WMnMg₂N₄ (space group No. 194); HSE06; unit cell volume 148.6 Å³; number of atoms in the cell 16
TiWO₄ (space group No. 12); MACE-MPA-0 (machine-learned potential); volume of the unit cell 304.8 Å³; number of formula units Z 4; volume per atom 12.70 Å³
La2PdIrAl4 (space group Amm2); PET-OMAD-S (machine-learned potential); conventional cell volume 326.7 Å³; number of atoms in the cell 16
CuCd2GaTe4 (space group I-42m); LDA; cell volume V (Z = 2) 477.3 Å³
Fe₂Co₂Sr₅O₁₁ (space group No. 71); r2SCAN+U; cell volume V (40 atoms) 533.2 Å³; volume per atom 13.33 Å³
silver antimony selenide (space group No. 156); MACE-MPA-0 (machine-learned potential); cell volume (Z = 1) 125.5 Å³
BST50 (space group No. 123); PW91; volume of the conventional unit cell (10 atoms) 126.2 Å³; volume per atom 12.62 Å³
W2PdPt5 (space group C222); PBEsol; unit cell volume (16 atoms) 238.7 Å³; volume per atom 14.92 Å³
CsLi₂ICl₂ (space group No. 121); PET-MAD-S 1.6 (machine-learned potential); conventional cell volume 703.3 Å³; number of atoms in the cell 24
AgAu₄Nb (space group No. 123); PBEsol; volume of the conventional unit cell (6 atoms) 101.5 Å³
InAl₂As₂Bi (space group No. 156); r2SCAN; unit-cell volume 164.9 Å³; number of formula units Z 1
InNaF₄ (space group No. 166); PBEsol; cell volume (hexagonal axes) 230.5 Å³; number of atoms in the cell 18
Au₈Sc (space group No. 139); r2SCAN; unit cell volume (Z = 2) 320.0 Å³
AlScLa₂O₆ (space group No. 225); PBEsol; cell volume V 471.6 Å³; number of formula units Z 4
TiCuLa₂O₆ (space group No. 10); r2SCAN+U; volume of the unit cell 122.0 Å³; number of formula units Z 1
AgCu3Ni2Sn2 (space group R3m); PBEsol; cell volume V (hexagonal axes, Z = 3) 338.7 Å³